DFT results

Crystal & Space group & System & Method & Result \\
\hline
cubic AgTe3 & Im-3m & - & HSEsol & theoretical density 7.46 g/cm^3; energy relative to competing phases 13 meV/atom \\
orthorhombic CmF4 & Imma & - & r²SCAN & largest site-resolved magnetic moment 5.48 μB; magnetization 0.00 T; energy of the lowest non-ferromagnetic order relative to the ferromagnetic state -2 meV per magnetic atom \\
LiMgP & P4/nmm & temperature: 600, doping: 20 & r²SCAN & thermoelectric power factor (PF) along the most favorable axis divided by that of an untextured polycrystal, for holes 1.31 \\
wurtzite boron nitride & - & shear strain of +2.25% between the [11-20] and [0001] directions & GGA-PBEsol & electron effective mass m* 0.41 m₀ \\
monoclinic Ti8Li2O17 & C2/m & - & r2SCAN+rVV10 & formation energy -3.2 eV per atom \\
monoclinic GaIn3TeSe3 & Pm & (001) biaxial strain, ε = -1.5% & PBE0@PBE & calculated electronic band gap 1.9 eV \\
tetragonal SnCuCaO4 & I4mm & - & GGA-PBE & calculated electronic band gap 0.0 eV \\
In3AsP2 & P4mm & - & GFN1-xTB (tight binding) & average volume per atom 20 A^3/atom \\